Simulation summary

At the DFT-PBE level, La6SnSb (Fm-3m) shows a unit cell volume (Z = 4) of 1017 Å³.

At the PBE+D3 level, ZrTe<sub>3</sub>O<sub>8</sub> (No. 206) shows a volume of the conventional unit cell (96 atoms) of 1432 Å³ and a volume per atom of 14.92 Å³.

At the DFT-PBEsol level, AlSr<sub>2</sub>VO<sub>6</sub> (No. 123) shows a volume of the conventional unit cell of 110.1 Å³ and a number of formula units Z of 1.

According to DFT-r2SCAN, DyY2Ni (Pnma) has a cell volume of 421.9 Å³ and a number of formula units Z of 4.

According to r2SCAN+rVV10, InSi<sub>2</sub>Sb (No. 7) has a unit cell volume of 2200 Å³, a number of formula units Z of 20 and a volume per atom of 27.50 Å³.

According to DFT-r2SCAN, Ni16Ag6As7 (Fm-3m) has a cell volume of 1486 Å³ and a number of formula units Z of 4.

According to rev-vdW-DF2, FeCl<sub>2</sub> (No. 12) (remark: not the ground state) has a conventional cell volume of 123.9 Å³, a number of formula units Z of 2 and a volume per atom of 20.65 Å³.

According to DFT-r2SCAN, SiB<sub>4</sub>O<sub>8</sub> (No. 146) has a cell volume (hexagonal axes) of 4886 Å³, a number of formula units Z of 18 and a volume per atom of 20.88 Å³.

At the DFT-PBE level, InSc<sub>2</sub>N<sub>3</sub> (No. 164) shows a unit cell volume (6 atoms) of 71.85 Å³.

According to MACE-MPA-0 (machine-learned potential), CaH<sub>4</sub>O<sub>2</sub>BrCl (No. 8) (remark: doubtful) has a cell volume of 335.2 Å³ and a number of formula units Z of 2.

According to DFT-r2SCAN, Sr<sub>2</sub>IrAuIn<sub>4</sub> (No. 38) has a unit cell volume (16 atoms) of 399.9 Å³.

According to TPSS, TaMoN (P4/nmm) has a conventional cell volume of 74.62 Å³ and a number of atoms in the cell of 6.

According to DFT-r2SCAN, La<sub>2</sub>CuN<sub>3</sub> (No. 71) has a unit cell volume of 180.4 Å³, a number of formula units Z of 2 and a volume per atom of 15.04 Å³.

According to DFT-r2SCAN, YMgHg<sub>2</sub> (No. 225) has a unit cell volume of 361.6 Å³ and a number of formula units Z of 4.

At the PBE+D3(BJ) level, HgCdTe<sub>2</sub> (No. 160) shows a conventional cell volume (hexagonal axes) of 418.7 Å³ and a number of formula units Z of 3.

At the DFT-r2SCAN level, CsCl-type RhGa shows a unit cell volume (Z = 1) of 27.09 Å³.